* CrMg2O4 [I4/mmm, tetragonal]: PBE cell volume V (14 atoms) 147.7 Å³
* rock-salt SnTe [Fm-3m]: PBEsol cell volume V (8 atoms) 247.0 Å³